{"formula": "amorphous Se₀.₈₇Te₀.₀₇As₀.₀₆", "xc": "r2SCAN+rVV10", "remark": "a learned potential made the glass", "electronic dielectric constant": 7.83, "ε_s": 11.2}
{"formula": "amorphous Al₀.₅₈Si₀.₄₂O₁.₇₁", "xc": "r2SCAN+rVV10", "remark": "a learned potential made the glass", "electronic dielectric constant": 2.53, "ε_s": 6.30}
{"formula": "amorphous hafnium silicon oxynitride (Hf₀.₆₈Si₀.₃₂O₁.₄₀₅N₀.₃₉₆)", "xc": "r2SCAN+rVV10", "remark": "a learned potential made the glass", "electronic dielectric constant": 4.24, "ε_s": 15.5}
{"formula": "amorphous Si50Ca27Al23 oxide", "xc": "r2SCAN+rVV10", "remark": "a learned potential made the glass", "electronic dielectric constant": 2.51, "ε_s": 7.13}
{"formula": "amorphous Ge₀.₃₈Se₀.₃₄As₀.₂₈", "xc": "r2SCAN+rVV10", "remark": "a learned potential made the glass", "electronic dielectric constant": 13.6, "ε_s": 20.6}
{"formula": "amorphous Ti₀.₆₁La₀.₃₉O₁.₈", "xc": "r2SCAN+rVV10", "remark": "a learned potential made the glass", "electronic dielectric constant": 4.78, "ε_s": 28.7}
{"formula": "amorphous lanthanum hafnium oxynitride (La₀.₆₂Hf₀.₃₈O₁.₄₄₉N₀.₁₆₁)", "xc": "r2SCAN+rVV10", "remark": "a learned potential made the glass", "electronic dielectric constant": 4.57, "ε_s": 26.5}
{"formula": "amorphous Hf₀.₄₈Si₀.₃₅Al₀.₁₇O₁.₉₂", "xc": "r2SCAN+rVV10", "remark": "a learned potential made the glass", "electronic dielectric constant": 3.31, "ε_s": 10.5}